compound; space group; case; functional; remark; result; experiment
NbPdTa; P4/mbm, tetragonal; 1 + 1 superlattice; WC; doubtful; k (589 nm) 3.967; -
Zn2CoTeO6; C2/c; -; HSE06; -; magnitude of the largest Co magnetic moment within atomic spheres 2.61 Bohr magnetons; -
GeVMoO6; Pc; -; r2SCAN+U; -; "energy above hull (E_hull) 16 meV/atom; density 5.69 g/cc"; -
BiInTi6; Amm2, orthorhombic; (001) face; r2SCAN; on the Bi side of (001), next to Ti; "r2SCAN E_act for CO2_ads dissociation 0.17 eV; r2SCAN dissociative adsorption energy of CO2 (adjacent fragments) -3.62 eV"; -
magnesium boron nitride; P4/mmm, tetragonal; -3% biaxial strain in the (001) plane; rVV10; -; "strain energy per atom 18.98 meV/atom; mean in-plane stress σ_∥ (positive = tensile) -9.603 GPa"; -
OS3Zr2; C2/m, monoclinic; -; r2SCAN; -; "effective mass of conduction electrons along a direction inclined 5° to the reciprocal lattice vector a* 1.8 mₑ; electron effective mass along b 2.0 mₑ; electron effective mass at 5° from the c axis 2.6 mₑ"; -
ordered GaTe0.5S0.5; P63mc, hexagonal; -; HISS+SOC; -; calculated direct band gap 1.410 eV; -
La2GaSbO7; Imma; -; r2SCAN; -; "average second-order on-site IFC of La atoms 223 N/m; average second-order on-site IFC of Ga atoms 181 N/m; average second-order on-site IFC of Sb atoms 544 N/m; average second-order on-site IFC of O atoms 183 N/m"; -
Ni2RhZr3; P4/mmm, tetragonal; -; PBEsol; -; lowest optical phonon frequency at Γ (imaginary shown as negative) 63.66 cm^-1; -
C10H8O2; P-1, triclinic; -; r2SCAN+rVV10; -; CBM effective mass 4.60 mₑ; -
Ru4ZnZr3; P4/mmm, tetragonal; -; r2SCAN; -; "V_zz(Zn) -0.65 ×10²¹ V/m²; asymmetry parameter η of the Zn EFG tensor 0.00; magnitude of C_Q(Zn) 1.90 MHz; highest-frequency Zn NQR line 0.571 MHz"; -
magnesium orthogermanate; I-42d, tetragonal; +3% biaxial strain in the (001) plane, other dimensions held; optB88-vdW; -; calculated direct band gap 3.043 eV; Mg2GeO4 (spinel, Fd-3m): optical gap 5.1 eV (film, spectroscopic ellipsometry)
Au4MnY; P4/mmm, tetragonal; -; r2SCAN; -; largest local spin moment inside an integration sphere 4.27 Bohr magnetons; -
indium(III) telluride; Cc, monoclinic; -; r2SCAN; -; "powder d_eff 115 pm/V; maximum SHG coefficient d for parallel pump and harmonic polarizations 259 pm/V; Miller δ 0.237 pm/V"; -
Bi3SbSe2Y6; C2/m, monoclinic; -; r2SCAN+rVV10; -; "ratio of absorption cross-section to particle volume for a small sphere suspended in water at wavelengths of 400 to 700 nm 12 μm²/μm³; ratio of absorption cross-section to particle volume for a small sphere suspended in water at wavelengths of 700 to 1350 nm 8.7 μm²/μm³"; -
In0.625Ga0.375P/In0.3125Ga0.6875As0.3125P0.6875 on GaAs(001); -; -; HSE06 + spin-orbit coupling; -; "conduction band step from In0.625Ga0.375P to In0.3125Ga0.6875As0.3125P0.6875 0.073 eV; valence band step from In0.3125Ga0.6875As0.3125P0.6875 to In0.625Ga0.375P -0.130 eV; calculated band gap E_g of In0.625Ga0.375P 1.745 eV; calculated band gap E_g of In0.3125Ga0.6875As0.3125P0.6875 1.688 eV"; -
K2NaAlF6; Fm-3m; -; r2SCAN; -; "G-modulus 33.7 GPa; modulus of elasticity in tension 83.8 GPa; Poisson's ratio 0.24; density 3.04 g/cc; bulk modulus of elasticity 54.4 GPa; universal anisotropy index (5G_V/G_R + K_V/K_R − 6) 0.07"; density 2.99 g/cm³ (elpasolite, given as specific gravity)
ZnBr2; I41/acd; interstitial Cu, in the growth that favours it most; r2SCAN+rVV10 with HSE06 band edges; -; "E_f(q = +1, E_F = E_VBM) -1.10 eV; E_f(q = 0, E_F = E_VBM) 2.67 eV; E_f(q = -1, E_F = E_VBM) 5.99 eV"; -
Au; R-3m; -; r2SCAN; -; "colour parameter L* 81; a* (CIELAB colour) 10; CIELAB chroma C* 14"; -
CaNpO8Se2; P-1, triclinic; -; r2SCAN+U; -; "calculated direct band gap 1.87 eV; bandgap calculated with spin–orbit coupling (SOC) 1.58 eV"; -
AuKNa2O2; Pnnm, orthorhombic; -; r2SCAN; -; "Fröhlich α (electrons) 5.28; E_b (electron polaron) 161 meV; mean longitudinal optical phonon energy 28 meV"; -
NbO(AsO4); P4/n; Pr on Nb's site; r2SCAN with HSE06 band edges; -; "unpaired electron count excluding 4f shells at charge +1 1; unpaired electron count excluding 4f shells at charge 0 0.00; unpaired electron count excluding 4f shells at charge -1 1; unpaired electron count excluding 4f shells at charge -2 0.00"; -
O5PPbSb; P-1, triclinic; -; r2SCAN; -; "electron DOS mass m_de 0.83 mₑ; CB effective density of states at room temperature 1.9e+19 cm⁻³; energy difference between the first and second conduction bands 0.86 eV; hole mass 1.5 mₑ; valence-band density-of-states effective mass 1.7 mₑ; effective density of states at the valence band edge at room temperature 5.5e+19 cm⁻³"; -
CaSn3; Pm-3m; -; PBEsol + spin-orbit coupling; -; "plasma frequency 4.8 eV; root-mean-square Fermi velocity 0.89 ×10⁶ m/s; total density of states at E_F (spin up + spin down) 0.28 per eV per atom; total e–ph coupling constant 0.43; transport electron-phonon coupling constant 0.42; phonon energy at which the cumulative transport electron-phonon coupling reaches half its total 9.9 meV"; -
Sr2ZrO2Se2; I4/mmm; on the lattice of Sr2ZrO2S2; CAM-B3LYP; -; "calculated direct band gap 5.435 eV; median photon energy hν for optical transitions 10.36 eV"; -
AsGeRu2Sr; I4mm, tetragonal; -; LDA; -; calculated bandgap 0.00 eV; -
C15 ScAl2; Fd-3m; -; r2SCAN; -; "relative increase in electrical resistivity with temperature at room temperature 0.40 % per K; volume resistivity at 77 K 1.5 μΩ cm; resistivity of a 8 nm nanowire along the most favorable of the three axes at room temperature 32 μΩ cm; electronic mean free path λ at room temperature weighted by contribution to the current 9.5 nm; Drude relaxation time at room temperature 17 fs; electronic thermal conductivity κ_e at room temperature estimated using the Wiedemann-Franz law 45 W/m·K"; -
CdClF2Tl; P4mm, tetragonal; -; r2SCAN+rVV10; -; ΔE(VB1–VB2) 1.19 eV; -
CaCu; R-3m, rhombohedral; -; HSE06; doubtful: it includes the strain energy of another functional's geometry; E_form -0.09 eV per atom; -
CuMnTe4; P21/c, monoclinic; -; r2SCAN+rVV10; -; calculated bandgap 0.00 eV; -
CsO6PuRu; P-1, triclinic; -; r2SCAN; -; magnetization M 0.00 μB per atom; -
AgBr4I; C2/c, monoclinic; -; r2SCAN+rVV10; -; mean atomic volume 32.6 Å^3/atom; -